Computed values

formula; symmetry; system; theory; result
Ca1 O3 Ru1; Pnma, orthorhombic; -; r2SCAN meta-GGA; net spin moment 0.40 μB per atom
Cs3 Er2 Pr1 Te6; C2/m, monoclinic; -; r2SCAN+rVV10; "m*_DOS (electrons) 1.2 m0; electron effective density of states (Nc) at room temperature 3.4e+19 cm^-3; E_CB2 − E_CB1 0.27 eV; hole effective mass 0.54 m0; valence band DOS mass 1.1 m0; NV (300 K) 2.7e+19 cm^-3"
ordered Ge₀.₂Si₀.₈C; I4̄, tetragonal; -; HSE06 hybrid DFT; computed minimum direct band gap 2.92 eV
Br6 Mg1 Tc1; P3̄1m, trigonal; -; r2SCAN with spin–orbit coupling; "magnetic anisotropy energy density 0.065 MJ/m³; magnetic anisotropy energy (MAE) 0.095 meV per magnetic atom"
O4 Sb1 Ta1; Pbcn, orthorhombic; -; G0W0 from r2SCAN (with r2SCAN's spin-orbit coupling added); "computed G0W0+SOC direct band gap 4.07 eV; computed Eg,dir − Eg (G0W0+SOC) 0.16 eV"
F8 Mg1 O2 V2; C2/m, monoclinic; -; r2SCAN+rVV10 and r2SCAN; "electron Fröhlich coupling constant 14.3; αh 11.9; effective LO phonon energy ħω_LO 62 meV"
C₂H₆OSe; P1̄, triclinic; -; r2SCAN+rVV10; "⟨q_Bader⟩(C) -0.30 e; ⟨q_Bader⟩(H) 0.08 e; ⟨q_Bader⟩(O) -1.12 e; ⟨q_Bader⟩(Se) 1.24 e"
BaScAsH2; Cmcm; -; r2SCAN meta-GGA; splitting of the top two valence bands 0.32 eV
Al12 Mg16 Pd1; R3m, rhombohedral; -; r2SCAN meta-GGA; "⟨q_Bader⟩(Mg) 1.39 e; ⟨q_Bader⟩(Pd) -1.89 e; ⟨q_Bader⟩(Al) -1.70 e"
Bi1 K2 Np1 S4; P2/m, monoclinic; -; r2SCAN+rVV10; net spin moment 0.00 μB per atom
epsilon-In₂S₃; -; -; r2SCAN meta-GGA; "In-projected ⟨ωph⟩ 114 cm-1; S-projected ⟨ωph⟩ 239 cm-1"
Mg1 Ru2 Y2; P4/mbm, tetragonal; -; r2SCAN meta-GGA; "bare Drude plasma energy 2.64 eV; minimum unscreened plasma energy over polarizations 2.30 eV; lowest plasmon energy 12.49 eV; solar absorptance of an opaque sample 42 %; luminous transmittance T_lum for a 10 nm thin film 17 %; width of the hyperbolic frequency range 0.00 eV"
Mg2NiCu; P4/mmm; -; r2SCAN meta-GGA; "width of the hyperbolic frequency range 0.00 eV; ⟨ε2^inter⟩ (800–2500 nm) 33"
Al1 Br6 La1; P1̄, triclinic; -; r2SCAN meta-GGA; "mass per unit volume 3.42 g/cm³; cohesive energy per atom 3.72 eV per atom"
Bi1 Ca2 Ga1 O6; P2₁/c, monoclinic; at 600 K; r2SCAN meta-GGA; "frequency ω at which the normalized cumulative κL of 100 nm grains reaches 50% 74 cm-1; frequency ω at which the normalized cumulative κL of 100 nm grains reaches 90% 294 cm-1"
As1 Ga1 S4; P2₁/c, monoclinic; -; r2SCAN+rVV10; formation enthalpy -0.34 eV per atom